First-principles data

With DD-RSH-CAM with spin-orbit coupling, we obtain for monoclinic Cu2SiS3 a calculated excess of the least direct gap over the band gap by DD-RSH-CAM of 0.00 eV.